DFT results

| Crystal | Symmetry | Method | Density of states at the Fermi energy [per eV per atom] |
|---|---|---|---|
| YCo2B2 | C2/c | r2SCAN meta-GGA | 0.24 |
| In5Ga7 | P1 | r2SCAN meta-GGA | 0.35 |